When the hydrogen-nitrogen pair (Hᵢ–N_O) in α-Al₂O₃ (space group R3̄c, no. 167) is calculated with PBE0 (remark: N_O–H_i(+4) may not be converged; the host may rearrange around N_O–H_i(+4)), the pair binding energy ((N_O–Hᵢ) (q = +4) formed from N_O (q = +3) + Hᵢ (q = +1), positive = bound) is -0.89 eV.

We ran hybrid DFT (HSE06) on the hafnium-gallium pair (Hf_Si–Ga_Si) in α-quartz SiO₂ (space group P3₂21, no. 154) (remark: Ga_Si–Hf_Si(+1) has rearranged away from the named sites; the host may rearrange around Ga_Si–Hf_Si(+1)) and found that its pair binding energy (Fermi energy at the valence band edge, positive = bound) is 0.39 eV.

We ran hybrid DFT (HSE06) on La on Hf's site next to Ta on Hf's site in HfO2 (space group Pca21) (remark: some electrons of La_Hf–Ta_Hf(-4) may be the host's own; La_Hf–Ta_Hf(-4) may not be converged; some electrons of Ta_Hf(-3) may be the host's own) and found that its pair binding energy ((La_Hf–Ta_Hf) (q = -4) formed from La_Hf (q = -1) + Ta_Hf (q = -3), positive = bound) is 0.00 eV.

We ran hybrid DFT (HSE06) on the silicon-indium pair (Si_Ga–In_Ga) in α-GaN and found that its pair binding energy ((In_Ga–Si_Ga) (q = +1) formed from In_Ga (q = 0) + Si_Ga (q = +1), positive = bound) is 0.09 eV.

We ran PBE0 on the titanium-scandium pair (Ti_Zr–Sc_Zr) in baddeleyite (ZrO₂) (remark: the host may rearrange around Sc_Zr–Ti_Zr(+1)) and found that its pair binding energy ((Sc_Zr–Ti_Zr) (q = +1) formed from Sc_Zr (q = 0) + Ti_Zr (q = +1), positive = bound) is 0.11 eV.

We ran DFT (r2SCAN) on the yttrium-strontium pair (Y_Zr–Sr_Hf) in ordered Hf₀.₅Zr₀.₅O₂ (space group Pc, no. 7) (long-range-ordered alloy) (remark: the host may rearrange around Sr_Hf–Y_Zr(0); the host may rearrange around Sr_Hf(+1)) and found that its pair binding energy ((Sr_Hf–Y_Zr) (q = 0) formed from Sr_Hf (q = +1) + Y_Zr (q = -1), positive = bound) is 0.22 eV.

When the lithium-fluorine pair (Li_Ga–F_O) in β-Ga₂O₃ (space group C2/m, no. 12) is calculated with DFT (r2SCAN), the pair binding energy ((F_O–Li_Ga) (q = +2) formed from F_O (q = +1) + Li_Ga (q = +1), positive = bound) is 0.35 eV, the pair binding energy ((F_O–Li_Ga) (q = +1) formed from F_O (q = +1) + Li_Ga (q = 0), positive = bound) is 1.10 eV, the pair binding energy ((F_O–Li_Ga) (q = 0) formed from F_O (q = +1) + Li_Ga (q = -1), positive = bound) is 1.39 eV and the pair binding energy ((F_O–Li_Ga) (q = -1) formed from F_O (q = +1) + Li_Ga (q = -2), positive = bound) is 1.63 eV.

When the hydrogen-nitrogen pair (Hᵢ–N_As) in cubic GaAs is calculated with hybrid DFT (HSE06) (remark: the host may rearrange around N_As–H_i(-1)), the pair binding energy (Fermi energy at the conduction band edge, positive = bound) is 1.06 eV.

We ran DFT (r2SCAN) on the vacancy-silicon pair (v_In–Si_In) in bixbyite In₂O₃ (remark: the host may rearrange around Si_In–v_In(+2); the host may rearrange around v_In(+1)) and found that its pair binding energy ((Si_In–v_In) (q = +2) formed from Si_In (q = +1) + v_In (q = +1), positive = bound) is 0.93 eV.